First-principles data

1. orthorhombic BBeH₅ (I2₁2₁2₁, no. 24): r2SCAN net spin moment 0.00 μB/atom